DFT results

When a CoGa3 contact on AlP(001) is calculated with r2SCAN with HSE06 band edges (remark: this method failed its lab check), the Schottky barrier to the conduction band is 0.69 eV and the Schottky barrier to the valence band is 1.57 eV.
When cubic CaO(100) with a tetragonal Nb5Si3(100) overlayer is calculated with r2SCAN+rVV10 with HSE06 band edges (remark: this method failed a lab check: a barrier's change between two metals on one substrate), the Schottky barrier to the conduction band is 1.58 eV and the Schottky barrier to the valence band is 3.73 eV.
We ran r2SCAN with HSE06 band edges on a MoN contact on AlP(110) (remark: this method failed a lab check: a barrier's change between two contacts on one III–V crystal; this method failed a lab check: a barrier's change between two nitrides or other such compounds on Si or Ge) and found that its Schottky barrier to the conduction band is 0.77 eV and its Schottky barrier to the valence band is 1.49 eV.
We ran r2SCAN with HSE06 band edges on a NbC contact on InP(001) (remark: this method failed a lab check: a barrier's change between two contacts on one III–V crystal; this method failed a lab check: a barrier's change between two nitrides or other such compounds on Si or Ge) and found that its Schottky barrier to the conduction band is 0.44 eV and its Schottky barrier to the valence band is 0.90 eV.
When Bi(0001) on LiNbO3(11−20) (lithium niobate structure) is calculated with r2SCAN+rVV10 with HSE06 band edges, the Schottky barrier to the conduction band is 1.13 eV.
We ran r2SCAN with hybrid band edges on a film of amorphous BeO on GaN (remark: a learned potential made the glass; this method failed a lab check: barrier for electrons) and found that its conduction band lineup (BeO measured from GaN) is 3.134 eV.
We ran r2SCAN with HSE06 band edges on a VSb2 contact on 4H-SiC(0001) (remark: this method failed its lab check) and found that its Schottky barrier to the conduction band is 1.10 eV and its Schottky barrier to the valence band is 2.04 eV.
When a film of amorphous Sc0.6Ga0.4O1.5 on GaN is calculated with r2SCAN with hybrid band edges (remark: a learned potential made the glass; this method failed a lab check: barrier for electrons), the conduction band lineup (Sc0.6Ga0.4O1.5 measured from GaN) is 1.284 eV.
When antifluorite Na2O(111) with an α-Al(111) overlayer is calculated with r2SCAN+rVV10 with HSE06 band edges (remark: this method failed a lab check: a barrier's change between two metals on one substrate), the Schottky barrier to the conduction band is 1.73 eV and the Schottky barrier to the valence band is 1.86 eV.
When an YGa2 contact on Cd2SeTe(001) is calculated with r2SCAN with HSE06 band edges (remark: this method failed its lab check), the Schottky barrier to the conduction band is -0.04 eV and the Schottky barrier to the valence band is 1.13 eV.
When monolayer PtSe2 in contact with ZrSiSe is calculated with r2SCAN+rVV10 with HSE06 band edges (remark: this method failed a lab check: a barrier's change between two contacts, against spectra), the Schottky barrier to the conduction band is 0.921 eV and the Schottky barrier to the valence band is 0.821 eV.
When cubic Rb2Te(110) with a cubic NiAl(110) overlayer is calculated with r2SCAN+rVV10 with HSE06 band edges (remark: this method failed a lab check: a barrier's change between two metals on one substrate), the Schottky barrier to the conduction band is 0.206 eV and the Schottky barrier to the valence band is 2.31 eV.
We ran r2SCAN+rVV10 with HSE06 band edges on P63/mmc Be(10-11) on P4mm PbTiO3(100) (remark: this method failed a lab check: a barrier's change between two metals on one substrate) and found that its Schottky barrier to the conduction band is 0.334 eV and its Schottky barrier to the valence band is 2.52 eV.
When a VSi2 contact on SiGe(001) is calculated with r2SCAN with HSE06 band edges, the Schottky barrier to the conduction band is 0.723 eV and the Schottky barrier to the valence band is 0.312 eV.
We ran r2SCAN+rVV10 with HSE06 band edges on Fm-3m ThN(100) on Pnma LaBO3(101) (remark: this method failed a lab check: a barrier's change between two metals on one substrate) and found that its Schottky barrier to the conduction band is 1.38 eV and its Schottky barrier to the valence band is 5.35 eV.
When a TiS contact on Si(110) is calculated with r2SCAN with HSE06 band edges (remark: this method failed its lab check), the Schottky barrier to the conduction band is 0.36 eV and the Schottky barrier to the valence band is 0.75 eV.
We ran r2SCAN+rVV10 with HSE06 band edges on monoclinic HfSe3(001) with an orthorhombic Cu2GeTe3(010) overlayer (remark: this method failed a lab check: a barrier's change between two metals on one substrate) and found that its Schottky barrier to the conduction band is 0.208 eV and its Schottky barrier to the valence band is 0.619 eV.
When a ZrCr2 contact on F-terminated diamond(110) is calculated with r2SCAN with HSE06 band edges (remark: this method failed its lab check), the Schottky barrier to the conduction band is 2.28 eV and the Schottky barrier to the valence band is 3.01 eV.
We ran r2SCAN+rVV10 with HSE06 band edges on Os(0001) on MgO(110) (rock salt structure) and found that its Schottky barrier to the conduction band is 3.08 eV.
We ran r2SCAN with HSE06 band edges on a Re contact on ZnSe(001) (remark: this method failed a lab check: a barrier's change between two contacts on one III–V crystal; this method failed a lab check: a barrier's change between two nitrides or other such compounds on Si or Ge) and found that its Schottky barrier to the conduction band is 1.51 eV and its Schottky barrier to the valence band is 0.778 eV.
When orthorhombic Si2CN4(100) with a NaCl-type LaBi(100) overlayer is calculated with r2SCAN+rVV10 with HSE06 band edges (remark: this method failed a lab check: a barrier's change between two metals on one substrate), the Schottky barrier to the conduction band is 2.99 eV and the Schottky barrier to the valence band is 2.78 eV.
When an AuSn contact on AlN(000-1) is calculated with r2SCAN with HSE06 band edges (remark: this method failed its lab check), the Schottky barrier to the conduction band is 3.21 eV and the Schottky barrier to the valence band is 2.40 eV.
When V3Si on Si(001), with segregated Ga is calculated with r2SCAN with HSE06 band edges (remark: this method failed its lab check), the Schottky barrier to the conduction band is 0.48 eV and the Schottky barrier to the valence band is 0.64 eV.
When Fm-3m Rh2P(110) on P-4m2 CdZnTe2(100) [zincblende (110)] is calculated with r2SCAN+rVV10 with HSE06 band edges (remark: this method failed a lab check: a barrier's change between two metals on one substrate), the Schottky barrier to the conduction band is 0.71 eV and the Schottky barrier to the valence band is 0.82 eV.